With PBE, we obtain for Al6As4SbP (space group Cm) a unit cell volume of 577.7 Å³, a number of atoms in the cell of 24 and a volume per atom of 24.07 Å³.